DFT results

Compound & Symmetry & Method & Result \\
\hline
BeAlReO6 & P21 & r2SCAN+rVV10 & unit cell volume 227.2 Å³; number of atoms in the cell 18 \\
MgNi$_{4}$Al$_{3}$ & P4/mmm & DFT (r2SCAN) & volume of the unit cell (Z = 1) 98.16 Å³ \\
Y$_{2}$TeO$_{6}$ & I-42m & DFT (r2SCAN) & cell volume V 257.8 Å³; number of atoms in the cell 18 \\
ZnIn2S4 & Cmc21 & DFT (PBE) & volume of the conventional unit cell (Z = 4) 614.0 Å³ \\
SrRhZn & Imma & PET-OMat-S (machine-learned potential) & conventional cell volume (12 atoms) 244.5 Å³ \\
Mn$_{4}$CuAu & P4/mmm & DFT (r2SCAN) & unit cell volume 87.12 Å³; number of formula units Z 1 \\
MgCN$_{2}$ & I-42d & hybrid DFT (HSE06) & volume of the unit cell 120.3 Å³; number of formula units Z 4 \\
Pd7In5 & Immm & DFT (r2SCAN) & volume of the conventional unit cell 408.5 Å³; number of atoms in the cell 24 \\
W$_{4}$Ni & I4/m & DFT (PBEsol) & unit cell volume 148.2 Å³; number of formula units Z 2; volume per atom 14.82 Å³ \\
La2SnO & P4/nmm & DFT (PBEsol) & unit cell volume (Z = 2) 204.9 Å³ \\
Cd$_{3}$Zn$_{3}$S$_{2}$Te$_{3}$Se & Pm & Stillinger-Weber (force field) & unit cell volume 322.3 Å³; number of formula units Z 1 \\
Mo$_{2}$InB$_{2}$ & I-4m2 & DFT (r2SCAN) & unit-cell volume 264.2 Å³; number of formula units Z 4 \\
KTiHf$_{2}$O$_{6}$ & Amm2 & DFT (PBEsol) & unit-cell volume (20 atoms) 270.1 Å³ \\
Hf2ZrS6 & C2/m & SevenNet-l3i5+D3(BJ) (machine-learned potential) & volume of the unit cell 392.3 Å³; number of formula units Z 2 \\
Ti2NbHfSi4 & Pmmm & PET-OMat-S (machine-learned potential) & cell volume 126.9 Å³; number of atoms in the cell 8; volume per atom 15.86 Å³ \\
Li$_{3}$MgZrNb$_{3}$W$_{4}$O$_{24}$ & P2 & DFT (r2SCAN) & unit cell volume 414.4 Å³; number of formula units Z 1; volume per atom 11.51 Å³ \\
chalcopyrite CuInSe$_{2}$ & - & DFT (PBEsol) & cell volume 386.1 Å³; number of atoms in the cell 16; volume per atom 24.13 Å³ \\
ZrRu$_{6}$P$_{4}$ & P-6m2 & DFT (r2SCAN) & unit cell volume 150.3 Å³; number of atoms in the cell 11; volume per atom 13.66 Å³ \\
ZrRuCoGa & F-43m & PET-OMat-S (machine-learned potential) & unit-cell volume 236.7 Å³; number of formula units Z 4 \\
LiOH·H$_{2}$O & Pm & r2SCAN+D4 & unit-cell volume (6 atoms) 44.58 Å³ \\
In$_{7}$AlAs$_{8}$ & Pmm2 & DFT (PBEsol) & unit cell volume 440.5 Å³; number of formula units Z 1 \\
BaSrHfZrO6 & P21 & DFT (r2SCAN) & cell volume V 285.6 Å³; number of formula units Z 2; volume per atom 14.28 Å³ \\
RbC$_{2}$O$_{4}$F & P4/mbm & DFT (r2SCAN) & cell volume V 278.6 Å³; number of formula units Z 2 \\
Ti$_{3}$TaAl$_{8}$ & Imm2 & DFT (r2SCAN) & cell volume V 377.5 Å³; number of atoms in the cell 24 \\